1. Zr2SbS (space group R3m): r²SCAN conventional cell volume (hexagonal axes, 12 atoms) 250.9 Å³
2. PbSb2O6-type SrSb₂O₆: r²SCAN+rVV10 conventional cell volume (Z = 1) 129.2 Å³
3. RuCuAl₂ (space group Cmme): r²SCAN conventional cell volume (16 atoms) 210.9 Å³
4. CuMn₂O₄ (space group Imma): r²SCAN conventional cell volume 287.6 Å³, number of atoms in the cell 28, volume per atom 10.27 Å³
5. SnTe (space group P3m1): LDA conventional cell volume (2 atoms) 61.87 Å³, volume per atom 30.93 Å³
6. Cd4SSe3 (space group P-4m2): Stillinger-Weber (force field) conventional cell volume 215.6 Å³, number of formula units Z 1
7. WSi₃O₈ (space group C2): LDA (remark: doubtful: it relaxed to a cell whose proportions differ from the given one's by over 8%) conventional cell volume (Z = 2) 318.1 Å³
8. NbV₂In (space group P4/mmm): HISS conventional cell volume 64.72 Å³, number of formula units Z 1, volume per atom 16.18 Å³